1. rutile GeO2 (space group P42/mnm), F on O's site next to Sb on Ge's site: HSE total magnetization for charge state q = +2 0 Bohr magnetons, total magnetization for charge state q = 0 0 Bohr magnetons
2. Ti4CoIr (space group Cmmm): r²SCAN calculated density 8.19 g/cm3, formation energy with respect to competing phases 13 meV per atom, atomization energy per atom 5.63 eV/atom, DOS at EF 0.64 per eV per atom
3. cubic La2O3 (space group Ia-3): r²SCAN electron–LO-phonon coupling constant αe 2.36, electron polaron stabilization energy 156 meV, effective mass of the electron polaron 1.1 mₑ, hole Fröhlich coupling constant 4.23, hole-polaron binding energy Eb 288 meV, polaronic hole mass 6.2 mₑ
4. ilmenite-type silver bismuthate: r²SCANh E_f -0.62 eV/atom
5. Al1 In1 Te4 Zn1 (space group #82), Tl at the In position, 1 out of 8: r²SCAN a-axis lattice constant 6.204 angstrom, length of lattice vector c 11.99 angstrom, average bond length at the dopant site (4 nearest neighbors) 2.877 angstrom, ΔV_atom/V_atom 0.189 %
6. Ba8 H2 O1 Sb4 (space group #139): r²SCAN+rVV10 E_f -1.44 eV/atom
7. Cu1 Pd1 Sc1 Sn1 (space group #216): HSEsol calculated band gap 0.00 eV
8. Pd1 Ti2 Zn2 (space group #65): r²SCAN volume scaling exponent of the magnetic moment 1.14, bulk modulus of elasticity 128 GPa
9. F1 I1 Na1 (space group #139): SCAN (remark: doubtful: it includes the strain energy of another functional's geometry) E_f -1.80 eV/atom
10. Cl6 Ir1 Rh1 (space group #5): r²SCAN+rVV10 E above hull 0.0 meV per atom, atomization energy per atom 3.52 eV/atom, calculated density 4.80 g/cm3, formation energy E_f calculated with spin–orbit coupling (SOC) -0.861 eV/atom
11. Ag3TaS4 (space group P-43m), Ag on Ta's site, in the growth that favours it most: r²SCAN+rVV10 with HSE06 band edges (remark: further charges may be stable) formation energy for EF in the middle of the band gap 2.65 eV
12. Al4 Pt1 Si1 (space group #123): r²SCAN single-crystal elastic constant C11 167 GPa, single-crystal elastic constant C12 96.1 GPa, single-crystal elastic constant C13 86.6 GPa, single-crystal elastic constant C33 144 GPa, single-crystal elastic constant C44 86.1 GPa, single-crystal elastic constant C66 33.5 GPa
13. Al5 Ba3 In1 Sr2 (space group #187): r²SCAN dNN(Al–Al) 2.72 angstrom, nearest-neighbour Ba–In distance 3.44 angstrom, nearest-neighbour Sr–Al distance 3.44 angstrom, nearest-neighbour Ba–Al distance 3.60 angstrom
14. ordered CuInTe1.5S0.5(210) surface (space group #5): r²SCAN+rVV10 specific surface energy 0.53 J m-2
15. Ga2 Mn1 Y6 (space group #189): r²SCAN product of resistivity and electron mean free path along the least favourable axis 89.6 ×10⁻¹⁶ Ω m², transport spin polarisation 1 %
16. TiSiO4 (titanium orthosilicate) (space group #13): r²SCAN (remark: doubtful) mh* (harmonic average over directions) 1.662 mₑ